FeB-type HfSi [Pnma] was studied in PET-OMATPES (a learned potential that was trained on r²SCAN), at its own relaxed structure and not DFT's, where its cell volume equals 135.0 Å³ and its number of formula units Z equals 4. Within r²SCAN+rVV10, KNaB2S4 [#2] is found to have a cell volume of 319.8 Å³ and a number of formula units Z of 2.